First-principles data

Crystal; Theory; Interface energy E_int [J/m2]
GaN(10-10) contacted by ZrRh3; r²SCAN; 1.48